wurtzite GaP by PBE → volume of the conventional unit cell (4 atoms) 83.36 Å³